We ran r2SCAN with HSE06 band edges on the point defect F_S in tetragonal DyPS4 (I4_1/acd) (at (0.09, 0.11, 0.0), Wyckoff 32g, synthesis conditions most conducive to this defect) and found that its formation energy ΔEf with the Fermi level at the center of the bandgap is 1.37 eV. When the point defect N_O in triclinic Te3SeO8 (P-1) (2i site at (0.24, 0.97, 0.43), under the growth conditions most favorable for the defect) is calculated with r2SCAN+rVV10 with HSE06 band edges, the formation energy ΔEf with the Fermi level at the center of the bandgap is 2.84 eV.